Simulation summary

PBE0 predicts that C40 VSi2 (space group P6422) has a unit cell volume (9 atoms) of 111.1 Å³.

DFT-PBEsol gives MgZn<sub>2</sub>O<sub>3</sub> (space group I-4m2, tetragonal) a volume of the conventional unit cell (12 atoms) of 142.2 Å³ and a volume per atom of 11.85 Å³.